M'-YTaO4 (space group P2/c) by GGA-PBEsol => volume of the unit cell 145.1 Å³, number of formula units Z 2
trigonal GaAl2AsSb2 (space group P3m1, no. 156) by DFT-LDA => volume of the unit cell 159.1 Å³, number of formula units Z 1
monoclinic Hg8Se3STe4 (space group C2, no. 5) by optPBE-vdW => volume of the unit cell 1079 Å³, number of formula units Z 2, volume per atom 33.71 Å³
Na2GaF5 (space group P4/mmm) by r²SCAN => volume of the unit cell 114.3 Å³, number of atoms in the cell 8